First-principles data

Ga2AlBAs4 (R3m) by DFT (r2SCAN) => unit cell volume (hexagonal axes) 493.0 Å³, number of atoms in the cell 24
BaMg2O3 (Immm) by hybrid DFT (HSE06) => unit cell volume (12 atoms) 158.0 Å³
TiSi (Fm-3m) by PET-OMAD-S (machine-learned potential) => unit cell volume 127.0 Å³, number of formula units Z 4, volume per atom 15.88 Å³
Co3RhSe8 (C2/m) by r²SCAN+rVV10 => unit cell volume 436.1 Å³, number of atoms in the cell 24